DFT results

r²SCAN+rVV10 run on AgBi3Se5 [#12] finished: elastic constant (C11) = 58.3 GPa, elastic constant (C12) = 34.7 GPa, elastic constant (C13) = 36.6 GPa, elastic constant (C22) = 83.4 GPa, elastic constant (C23) = 28.1 GPa, elastic constant (C33) = 76.5 GPa
r²SCAN+U run on Mg14FeAlO16 [#47] finished: elastic constant (C44) = 118 GPa, elastic constant (C55) = 135 GPa, elastic constant (C66) = 151 GPa
r2SCAN meta-GGA run on Ca2AuGa [#38] finished: elastic constant (C44) = 20.9 GPa, elastic constant (C55) = 20.4 GPa, elastic constant (C66) = 26.4 GPa
r2SCAN meta-GGA run on Cu2AuZn3 [#65] finished: elastic constant (C44) = 72.9 GPa, elastic constant (C55) = 76.8 GPa, elastic constant (C66) = 44.9 GPa
r2SCAN meta-GGA run on K3Bi2(PO4)3 [C2/c] finished: elastic constant (C11) = 99.1 GPa, elastic constant (C12) = 29.7 GPa, elastic constant (C13) = 40.9 GPa, elastic constant (C22) = 115 GPa, elastic constant (C23) = 26.3 GPa, elastic constant (C33) = 112 GPa
r2SCAN meta-GGA run on Ca4Hf4O11 [#6] finished: elastic constant (C46) = -1.1 GPa
r2SCAN meta-GGA run on MnNiCuGa [#216] finished: elastic constant (C11) = 164 GPa, elastic constant (C12) = 139 GPa, elastic constant (C44) = 104 GPa
r²SCAN+rVV10 run on La3Bi2S [#164] finished: elastic constant (C11) = 104 GPa, elastic constant (C12) = 33.3 GPa, elastic constant (C13) = 47.4 GPa, elastic constant (C33) = 88.6 GPa, elastic constant (C44) = 52.2 GPa, elastic constant (C14) = 19.8 GPa